{"formula": "EuGe2O5", "sg": "C2/c, No. 15", "xc": "r2SCAN meta-GGA", "Fermi-level DOS projected onto Eu 5d orbitals (per eV per Eu atom)": 0.013, "Fermi-level DOS projected onto Eu 4f orbitals (per eV per Eu atom)": 3.17, "Fermi-level DOS projected onto Ge 4s orbitals (per eV per Ge atom)": 0.026, "Fermi-level DOS projected onto Ge 4p orbitals (per eV per Ge atom)": 0.005, "Fermi-level DOS projected onto O 2p orbitals (per eV per O atom)": 0.016}
{"formula": "Y3Ir2Ge4", "sg": "C2/m", "xc": "r2SCAN meta-GGA", "Fermi-level DOS projected onto Y 4d orbitals (per eV per Y atom)": 0.66, "Fermi-level DOS projected onto Ir 5d orbitals (per eV per Ir atom)": 0.42, "Fermi-level DOS projected onto Ge 4s orbitals (per eV per Ge atom)": 0.021, "Fermi-level DOS projected onto Ge 4p orbitals (per eV per Ge atom)": 0.19}
{"formula": "Hf2Mn3Ni", "sg": "R-3m, No. 166", "xc": "r2SCAN meta-GGA", "Fermi-level DOS projected onto Hf 5d orbitals (per eV per Hf atom)": 0.63, "Fermi-level DOS projected onto Mn 3d orbitals (per eV per Mn atom)": 0.50, "Fermi-level DOS projected onto Ni 3d orbitals (per eV per Ni atom)": 0.34}
{"formula": "NbRuIrZn", "sg": "F-43m, No. 216", "xc": "r2SCAN meta-GGA", "Fermi-level DOS projected onto Nb 4d orbitals (per eV per Nb atom)": 0.057, "Fermi-level DOS projected onto Ru 4d orbitals (per eV per Ru atom)": 0.084, "Fermi-level DOS projected onto Ir 5d orbitals (per eV per Ir atom)": 0.067, "Fermi-level DOS projected onto Zn 3d orbitals (per eV per Zn atom)": 0.002}
{"formula": "Pu2Pd2In", "sg": "P4/mbm, No. 127", "xc": "r2SCAN meta-GGA", "Fermi-level DOS projected onto Pu 6d orbitals (per eV per Pu atom)": 0.48, "Fermi-level DOS projected onto Pu 5f orbitals (per eV per Pu atom)": 1.76, "Fermi-level DOS projected onto Pd 4d orbitals (per eV per Pd atom)": 0.11, "Fermi-level DOS projected onto In 5s orbitals (per eV per In atom)": 0.034, "Fermi-level DOS projected onto In 5p orbitals (per eV per In atom)": 0.33}
{"formula": "La6CoAu2N", "sg": "P21/c, No. 14", "xc": "r2SCAN meta-GGA", "Fermi-level DOS projected onto La 5d orbitals (per eV per La atom)": 1.06, "Fermi-level DOS projected onto La 4f orbitals (per eV per La atom)": 0.10, "Fermi-level DOS projected onto Co 3d orbitals (per eV per Co atom)": 0.47, "Fermi-level DOS projected onto Au 5d orbitals (per eV per Au atom)": 0.067, "Fermi-level DOS projected onto N 2p orbitals (per eV per N atom)": 0.12}
{"formula": "DyPdGa", "sg": "Pnma, No. 62", "xc": "r2SCAN meta-GGA", "Fermi-level DOS projected onto Dy 5d orbitals (per eV per Dy atom)": 0.61, "Fermi-level DOS projected onto Pd 4d orbitals (per eV per Pd atom)": 0.18, "Fermi-level DOS projected onto Ga 4s orbitals (per eV per Ga atom)": 0.042, "Fermi-level DOS projected onto Ga 4p orbitals (per eV per Ga atom)": 0.64}
{"formula": "Y3ThP4", "sg": "Cmmm, No. 65", "xc": "r2SCAN meta-GGA", "Fermi-level DOS projected onto Y 4d orbitals (per eV per Y atom)": 0.28, "Fermi-level DOS projected onto Th 6d orbitals (per eV per Th atom)": 0.36, "Fermi-level DOS projected onto Th 5f orbitals (per eV per Th atom)": 0.16, "Fermi-level DOS projected onto P 3p orbitals (per eV per P atom)": 0.063}
{"formula": "ScP2S6", "sg": "R3, No. 146", "xc": "r2SCAN+rVV10", "Fermi-level DOS projected onto Sc 3d orbitals (per eV per Sc atom)": 0.096, "Fermi-level DOS projected onto P 3p orbitals (per eV per P atom)": 0.099, "Fermi-level DOS projected onto S 3p orbitals (per eV per S atom)": 0.70}
{"formula": "YNi3Ga2", "sg": "P-62m, No. 189", "xc": "r2SCAN meta-GGA", "Fermi-level DOS projected onto Y 4d orbitals (per eV per Y atom)": 0.61, "Fermi-level DOS projected onto Ni 3d orbitals (per eV per Ni atom)": 0.58, "Fermi-level DOS projected onto Ga 4s orbitals (per eV per Ga atom)": 0.044, "Fermi-level DOS projected onto Ga 4p orbitals (per eV per Ga atom)": 0.41}
{"formula": "ScMn6Si6", "sg": "P6/mmm, No. 191", "xc": "r2SCAN meta-GGA", "Fermi-level DOS projected onto Sc 3d orbitals (per eV per Sc atom)": 0.20, "Fermi-level DOS projected onto Mn 3d orbitals (per eV per Mn atom)": 0.32, "Fermi-level DOS projected onto Si 3p orbitals (per eV per Si atom)": 0.070}
{"formula": "Ti2VRu", "sg": "P4/mmm", "xc": "r2SCAN meta-GGA", "Fermi-level DOS projected onto Ti 3d orbitals (per eV per Ti atom)": 0.81, "Fermi-level DOS projected onto V 3d orbitals (per eV per V atom)": 0.65, "Fermi-level DOS projected onto Ru 4d orbitals (per eV per Ru atom)": 0.21}
{"formula": "CaAuZn", "sg": "Pnma, No. 62", "xc": "r2SCAN meta-GGA", "Fermi-level DOS projected onto Ca 3d orbitals (per eV per Ca atom)": 0.53, "Fermi-level DOS projected onto Au 5d orbitals (per eV per Au atom)": 0.053, "Fermi-level DOS projected onto Zn 3d orbitals (per eV per Zn atom)": 0.005}
{"formula": "K3U3VSe8", "sg": "R-3m, No. 166", "xc": "r2SCAN+rVV10", "Fermi-level DOS projected onto U 6d orbitals (per eV per U atom)": 0.17, "Fermi-level DOS projected onto U 5f orbitals (per eV per U atom)": 0.81, "Fermi-level DOS projected onto V 3d orbitals (per eV per V atom)": 0.20, "Fermi-level DOS projected onto Se 4p orbitals (per eV per Se atom)": 0.051}
{"formula": "Ca2Ir5InSi2", "sg": "P4/mbm, No. 127", "xc": "r2SCAN meta-GGA", "Fermi-level DOS projected onto Ca 3d orbitals (per eV per Ca atom)": 0.13, "Fermi-level DOS projected onto Ir 5d orbitals (per eV per Ir atom)": 0.34, "Fermi-level DOS projected onto In 5s orbitals (per eV per In atom)": 0.035, "Fermi-level DOS projected onto In 5p orbitals (per eV per In atom)": 0.22, "Fermi-level DOS projected onto Si 3p orbitals (per eV per Si atom)": 0.12}
{"formula": "La5Ge3P", "sg": "P63/mcm", "xc": "r2SCAN meta-GGA", "Fermi-level DOS projected onto La 5d orbitals (per eV per La atom)": 0.075, "Fermi-level DOS projected onto La 4f orbitals (per eV per La atom)": 0.006, "Fermi-level DOS projected onto Ge 4s orbitals (per eV per Ge atom)": 0.002, "Fermi-level DOS projected onto Ge 4p orbitals (per eV per Ge atom)": 0.019, "Fermi-level DOS projected onto P 3p orbitals (per eV per P atom)": 0.007}
{"formula": "La2NiPd", "sg": "Amm2, No. 38", "xc": "r2SCAN meta-GGA", "Fermi-level DOS projected onto La 5d orbitals (per eV per La atom)": 0.89, "Fermi-level DOS projected onto La 4f orbitals (per eV per La atom)": 0.085, "Fermi-level DOS projected onto Ni 3d orbitals (per eV per Ni atom)": 0.28, "Fermi-level DOS projected onto Pd 4d orbitals (per eV per Pd atom)": 0.10}
{"formula": "Sc4OsCu2Ga", "sg": "R-3m, No. 166", "xc": "r2SCAN meta-GGA", "Fermi-level DOS projected onto Sc 3d orbitals (per eV per Sc atom)": 0.63, "Fermi-level DOS projected onto Os 5d orbitals (per eV per Os atom)": 0.25, "Fermi-level DOS projected onto Cu 3d orbitals (per eV per Cu atom)": 0.14, "Fermi-level DOS projected onto Ga 4s orbitals (per eV per Ga atom)": 0.019, "Fermi-level DOS projected onto Ga 4p orbitals (per eV per Ga atom)": 0.28}
{"formula": "VW2Mo2", "sg": "C2/m, No. 12", "xc": "r2SCAN meta-GGA", "Fermi-level DOS projected onto V 3d orbitals (per eV per V atom)": 0.57, "Fermi-level DOS projected onto W 5d orbitals (per eV per W atom)": 0.30, "Fermi-level DOS projected onto Mo 4d orbitals (per eV per Mo atom)": 0.30}
{"formula": "MgRhAuIn", "sg": "P4mm, No. 99", "xc": "r2SCAN meta-GGA", "Fermi-level DOS projected onto Rh 4d orbitals (per eV per Rh atom)": 0.55, "Fermi-level DOS projected onto Au 5d orbitals (per eV per Au atom)": 0.077, "Fermi-level DOS projected onto In 5s orbitals (per eV per In atom)": 0.074, "Fermi-level DOS projected onto In 5p orbitals (per eV per In atom)": 0.30}
{"formula": "LaScIr", "sg": "P4/nmm, No. 129", "xc": "r2SCAN meta-GGA", "Fermi-level DOS projected onto La 5d orbitals (per eV per La atom)": 1.39, "Fermi-level DOS projected onto La 4f orbitals (per eV per La atom)": 0.080, "Fermi-level DOS projected onto Sc 3d orbitals (per eV per Sc atom)": 0.91, "Fermi-level DOS projected onto Ir 5d orbitals (per eV per Ir atom)": 0.30}
{"formula": "SrNiCu2", "sg": "R-3m, No. 166", "xc": "r2SCAN meta-GGA", "Fermi-level DOS projected onto Sr 4d orbitals (per eV per Sr atom)": 0.35, "Fermi-level DOS projected onto Ni 3d orbitals (per eV per Ni atom)": 0.66, "Fermi-level DOS projected onto Cu 3d orbitals (per eV per Cu atom)": 0.11}
{"formula": "CaIrZnIn", "sg": "C2/m, No. 12", "xc": "r2SCAN meta-GGA", "Fermi-level DOS projected onto Ca 3d orbitals (per eV per Ca atom)": 0.35, "Fermi-level DOS projected onto Ir 5d orbitals (per eV per Ir atom)": 0.53, "Fermi-level DOS projected onto Zn 3d orbitals (per eV per Zn atom)": 0.015, "Fermi-level DOS projected onto In 5s orbitals (per eV per In atom)": 0.079, "Fermi-level DOS projected onto In 5p orbitals (per eV per In atom)": 0.55}
{"formula": "ScMn4Ga8", "sg": "I4/mmm, No. 139", "xc": "r2SCAN meta-GGA", "Fermi-level DOS projected onto Sc 3d orbitals (per eV per Sc atom)": 0.57, "Fermi-level DOS projected onto Mn 3d orbitals (per eV per Mn atom)": 0.88, "Fermi-level DOS projected onto Ga 4s orbitals (per eV per Ga atom)": 0.031, "Fermi-level DOS projected onto Ga 4p orbitals (per eV per Ga atom)": 0.17}
{"formula": "Y5NiAg4", "sg": "P4/mmm, No. 123", "xc": "r2SCAN meta-GGA", "Fermi-level DOS projected onto Y 4d orbitals (per eV per Y atom)": 0.77, "Fermi-level DOS projected onto Ni 3d orbitals (per eV per Ni atom)": 0.54, "Fermi-level DOS projected onto Ag 4d orbitals (per eV per Ag atom)": 0.060}
{"formula": "Zr4AuC3", "sg": "P63/mmc, No. 194", "xc": "r2SCAN meta-GGA", "Fermi-level DOS projected onto Zr 4d orbitals (per eV per Zr atom)": 0.53, "Fermi-level DOS projected onto Au 5d orbitals (per eV per Au atom)": 0.091, "Fermi-level DOS projected onto C 2p orbitals (per eV per C atom)": 0.11}
{"formula": "La4Rh3", "sg": "I-43d, No. 220", "xc": "r2SCAN meta-GGA", "Fermi-level DOS projected onto La 5d orbitals (per eV per La atom)": 0.79, "Fermi-level DOS projected onto La 4f orbitals (per eV per La atom)": 0.076, "Fermi-level DOS projected onto Rh 4d orbitals (per eV per Rh atom)": 0.20}
{"formula": "CrMn2Ni", "sg": "P4/mmm", "xc": "r2SCAN meta-GGA", "Fermi-level DOS projected onto Cr 3d orbitals (per eV per Cr atom)": 0.49, "Fermi-level DOS projected onto Mn 3d orbitals (per eV per Mn atom)": 0.17, "Fermi-level DOS projected onto Ni 3d orbitals (per eV per Ni atom)": 0.67}
{"formula": "Sr2AuAl", "sg": "P21/m, No. 11", "xc": "r2SCAN meta-GGA", "Fermi-level DOS projected onto Sr 4d orbitals (per eV per Sr atom)": 0.55, "Fermi-level DOS projected onto Au 5d orbitals (per eV per Au atom)": 0.071, "Fermi-level DOS projected onto Al 3p orbitals (per eV per Al atom)": 0.91}
{"formula": "V12Al3C8", "sg": "P63/mcm, No. 193", "xc": "r2SCAN meta-GGA", "Fermi-level DOS projected onto V 3d orbitals (per eV per V atom)": 0.81, "Fermi-level DOS projected onto Al 3p orbitals (per eV per Al atom)": 0.077, "Fermi-level DOS projected onto C 2p orbitals (per eV per C atom)": 0.037}
{"formula": "Na5Os3O12", "sg": "P31m, No. 157", "xc": "r2SCAN meta-GGA", "Fermi-level DOS projected onto Os 5d orbitals (per eV per Os atom)": 0.68, "Fermi-level DOS projected onto O 2p orbitals (per eV per O atom)": 0.12}
{"formula": "Sc6GaSe3S2", "sg": "C2/m, No. 12", "xc": "r2SCAN meta-GGA", "Fermi-level DOS projected onto Sc 3d orbitals (per eV per Sc atom)": 0.80, "Fermi-level DOS projected onto Ga 4s orbitals (per eV per Ga atom)": 0.005, "Fermi-level DOS projected onto Ga 4p orbitals (per eV per Ga atom)": 0.37, "Fermi-level DOS projected onto Se 4p orbitals (per eV per Se atom)": 0.077, "Fermi-level DOS projected onto S 3p orbitals (per eV per S atom)": 0.046}